Simulation summary

Compound	Space group	Theory	Result
C24H26N4O4	P-1	r2SCAN+rVV10	electron eff. mass (19° off the (100) normal) 6.7 m₀; electron effective mass m_e* at 7° to [01−1] 38 m₀
Mg3Se2S	Cc	r2SCAN+rVV10	electron effective mass along a direction 27° from [001] 0.24 m₀; electron effective mass m_e* along the b direction 0.24 m₀; electron eff. mass (27° off the (100) normal) 0.24 m₀
Li3BaFeN3	R-3	r2SCAN meta-GGA	in-plane (ab) electron effective mass 2.4 m₀
AgMgVO4	Pnma	r2SCAN meta-GGA	electron effective mass m_e* along the b direction 1.8 m₀; electron effective mass along the a axis 3.1 m₀; electron mass parallel to the c-axis 5.5 m₀
SrCoPoO5	C2/c	r2SCAN+U	electron effective mass m_e* along the b direction 0.44 m₀; conduction-band effective mass along the bc-plane normal 0.49 m₀; electron mass parallel to the c-axis 0.67 m₀
Cs2Cu3F8	C2/m	r2SCAN meta-GGA	electron effective mass along the a axis 43 m₀
CsLiHfF6	P-31c	r2SCAN meta-GGA	in-plane (ab) electron effective mass 0.58 m₀; electron mass parallel to the c-axis 0.66 m₀
Nd2NiO4	I4/mmm	r2SCAN+U	in-plane (ab) electron effective mass 0.44 m₀; electron mass parallel to the c-axis 0.57 m₀
Zn2MnSiO6	P2_1	r2SCAN+U	electron effective mass along the a axis 1.3 m₀; electron effective mass m_e* along the b direction 5.5 m₀
K2CaZrSe4	P2/m	r2SCAN+rVV10	electron effective mass m_e* along the b direction 0.27 m₀; m_e* along [101] 1.2 m₀; electron effective mass m_e* at 4° to [10−1] 7.1 m₀
Ag6PdF8	P-31m	r2SCAN meta-GGA	in-plane (ab) electron effective mass 0.42 m₀; electron mass parallel to the c-axis 0.53 m₀
LiAsTeO6	P-31c	r2SCAN meta-GGA	in-plane (ab) electron effective mass 0.42 m₀; electron mass parallel to the c-axis 0.77 m₀
SrNb2O3(PO4)2	R-3m	r2SCAN meta-GGA	in-plane (ab) electron effective mass 0.70 m₀; electron mass parallel to the c-axis 8.4 m₀
CeMg2H7	P41212	r2SCAN meta-GGA	in-plane (ab) electron effective mass 17 m₀; electron mass parallel to the c-axis 12 m₀
RbK2AgF4	Cmcm	r2SCAN meta-GGA	electron effective mass m_e* along the b direction 0.63 m₀; electron effective mass along the a axis 0.64 m₀; electron mass parallel to the c-axis 0.74 m₀
K4BaSi3O9	Ama2	r2SCAN meta-GGA	electron effective mass m_e* along the b direction 0.48 m₀; electron effective mass along the a axis 0.49 m₀; electron mass parallel to the c-axis 0.50 m₀
SiSeBr	P2/m	r2SCAN+rVV10	electron m* at 8° relative to the a axis 0.36 m₀; electron effective mass m_e* along the b direction 0.43 m₀; electron m* at 8° relative to the a–b plane normal 0.56 m₀
Na2TeCl6	R-3	r2SCAN+rVV10	in-plane (ab) electron effective mass 5.3 m₀; electron mass parallel to the c-axis 3.3 m₀
DyCrTeO6	P-31c	r2SCAN+U	in-plane (ab) electron effective mass 0.86 m₀; electron mass parallel to the c-axis 1.1 m₀
KEu(SO4)2·H2O	P2_1/c	r2SCAN meta-GGA	electron effective mass along the a axis 35 m₀
AgRe2O8	P-1	r2SCAN+rVV10	electron effective mass at 3° from the b axis 6.2 m₀; electron m* at 4° relative to the a–b plane normal 39 m₀
Na2CaUCl8	P2/m	r2SCAN+U	electron effective mass m_e* along the b direction 15 m₀; electron effective mass m_e* at 2° to [101] 20 m₀
K3USe4	P2/c	r2SCAN+rVV10	electron mass parallel to the c-axis 20 m₀
KAg2PSe4	I-42m	r2SCAN+rVV10	in-plane (ab) electron effective mass 0.17 m₀; electron mass parallel to the c-axis 0.26 m₀